DFT results

Compound & Space group & Method & Widening of HSE06's gap by G0W0 [eV] \\
\hline
monoclinic zinc beryllium selenide ZnBe2Se3 & No. 9 & derived from G0W0 from HSE06 & 0.86 \\